First-principles data

Y2CuGa [No. 225] / WC / cell volume: 340.9 Å³ / number of formula units Z: 4 / volume per atom: 21.31 Å³